{"compound": "Ca1 Te1", "space_group": "#194", "method": "CHGNet 0.3.0 (machine-learned potential)", "remark": "without LO-TO splitting", "highest zone-center phonon frequency [cm⁻¹]": 199}
{"compound": "As1 Si2 Zr5", "space_group": "#69", "system": "neutral interstitial Si, 32-atom cell, from the pure elements", "method": "r2SCAN", "formation energy [eV]": 2.2}
{"compound": "Ag1 Al1 S4 Sn1", "space_group": "#74", "system": "p-type carriers", "method": "HSE06+SOC", "highest power factor over relaxation time (300 K) [×10¹⁰ W/(m K² s)]": 40, "highest power factor over relaxation time (600 K) [×10¹⁰ W/(m K² s)]": 64, "highest power factor over relaxation time (900 K) [×10¹⁰ W/(m K² s)]": 82}
{"compound": "As1 In3 P1 Sb1", "space_group": "#115", "method": "r2SCAN", "computed gap between filled and empty levels [eV]": 0.067}